First-principles data

formula & symmetry & theory & result \\
\hline
Hf$_6$WGa$_2$ & P$\bar{6}$2m & PET-OMat-S (machine-learned potential) & volume of the unit cell (Z = 1) 183.8 Å³ \\
TaNbC$_2$ & P4/mmm & r²SCAN & volume of the unit cell 44.78 Å³; number of formula units Z 1 \\
La2Ru3CoIn4 & P-4m2 & PET-OMat-S (machine-learned potential) & volume of the unit cell 226.0 Å³; number of formula units Z 1 \\
Ti5Ga & Cmmm & PET-OMat-S (machine-learned potential) & volume of the unit cell (Z = 2) 200.9 Å³ \\